Calculated properties

DFT (r2SCAN) gives the Ta-Mo-Re compound Ta2MoRe (Fm-3m, No. 225) a volume of the conventional unit cell of 262.2 Å³ and a number of atoms in the cell of 16.